tetragonal Ni1 S5 Ti1 Y1 (P4/nmm) / r²SCAN+rVV10 / net moment per formula unit: 0.2 μB
tetragonal Fe1 Hf4 Zn1 (P4/mcc) / r2SCAN meta-GGA / net moment per formula unit: 0.00 μB
UFe2B6 (Immm) / r2SCAN meta-GGA / net moment per formula unit: 0.00 μB
orthorhombic Al1 O4 Ta1 (Cmmm) / r²SCAN+rVV10 / net moment per formula unit: 0.00 μB
tetragonal Al3 Be1 Ir4 (P4/mmm) / r2SCAN meta-GGA / net moment per formula unit: 0.00 μB
tetragonal Cd3 Zr2 (I4/mmm) / DFT (PBEsol) / net moment per formula unit: 0.00 μB
monoclinic Be1 H6 Li2 Mg1 (P2₁/m) / r2SCAN meta-GGA / net moment per formula unit: 0.00 μB
orthorhombic Ce1 Gd3 O4 (Amm2) / r2SCAN meta-GGA (remark: another spin order may be lower) / net moment per formula unit: 25.46 μB